Computed values

orthorhombic NaAlSb₄ in #62, temperature: 600, bands: hse06, carriers: electrons, doping: 19 by strained cells' levels (r2SCAN, without spin-orbit coupling) → deformation potential Ξ of the conduction band 3.1 eV